DFT results

D024 TiPt3 in P63/mmc, Ge substituting for Ti (site 2 of 2), 1 in 12 by r²SCAN → lattice constant a 5.552 Å, length of lattice vector c 9.045 Å, average distance from the impurity site to the 12 nearest atoms 2.801 Å, relative change in volume per atom 0.104 %
Bi3Sb3Se2Te7 in Cm, S replacing Se (SSe) (next to 1 Bi and 2 Sb), 1-in-6 replacement by r2SCAN+D3(BJ) → lattice constant a 22.21 Å, b lattice parameter 4.272 Å, length of lattice vector c 10.67 Å, average distance from the impurity site to the 3 nearest atoms 2.712 Å, relative change in volume per atom -0.258 %